Pd-Fe-Ag compound Pd₃FeAg₂ [#123] | EAM (force field) (remark: doubtful: it relaxed to a cell whose proportions differ from the given one's by over 8%) | conventional cell volume: 89.55 Å³ | number of formula units Z: 1 | volume per atom: 14.93 Å³
NaTiNBr [R3m] | AM05 | unit-cell volume (hexagonal axes): 192.6 Å³ | number of atoms in the cell: 12
Mg-Pd-Zn compound MgPdZn₂ [#139] | optB86b-vdW | cell volume V: 119.3 Å³ | number of formula units Z: 2
hexagonal close-packed Re | PET-OMAD-S (machine-learned potential) | volume of the unit cell: 29.12 Å³ | number of atoms in the cell: 2
Pt-Ru-Ag-Al compound PtRuAgAl [#216] | PBEsol | unit cell volume (16 atoms): 233.5 Å³ | volume per atom: 14.60 Å³
CaCl₆RbSb [#149] | HSE06 | unit cell volume (Z = 1): 314.3 Å³ | volume per atom: 34.92 Å³
H₂InKO₂ [#38] | SevenNet-l3i5 (machine-learned potential) | volume of the unit cell (Z = 2): 178.5 Å³
thallium indium chromium iodide Tl₂InCrI₆ [#148] | r2SCAN | volume of the unit cell (hexagonal axes): 1225 Å³ | number of atoms in the cell: 30